First-principles data

## Mg2Ga6Ge (space group Immm)
DFT-r2SCAN results
energy above hull: 161 meV/atom
cohesive energy: 2.66 eV/atom
states at Fermi level: 0.33 per eV per atom
unenhanced Sommerfeld coefficient: 6.93 mJ/(mol K²)
density: 5.44 g/cm³

## orthorhombic Ni6 P2 Sb4 Sr3 (space group Immm)
DFT-r2SCAN results
energy above hull: 63 meV/atom
cohesive energy: 4.02 eV/atom
states at Fermi level: 0.63 per eV per atom
unenhanced Sommerfeld coefficient: 22.2 mJ/(mol K²)
density: 6.68 g/cm³
formation energy with spin-orbit coupling: -0.673 eV/atom

## tetragonal B3 Fe5 (space group I4/mcm)
DFT-r2SCAN results
energy above hull: 12 meV/atom
cohesive energy: 5.48 eV/atom
states at Fermi level: 0.46 per eV per atom
unenhanced Sommerfeld coefficient: 8.56 mJ/(mol K²)
density: 7.22 g/cm³

## TiAgZn6 (space group P4/mmm)
DFT-r2SCAN results
energy above hull: 27 meV/atom
cohesive energy: 2.16 eV/atom
states at Fermi level: 0.31 per eV per atom
unenhanced Sommerfeld coefficient: 5.92 mJ/(mol K²)
density: 7.73 g/cm³